Computed values

r2SCAN+D4 predicts that bismuth tribromide (#14) has a highest Bi-209 NQR transition frequency of 26.7 MHz.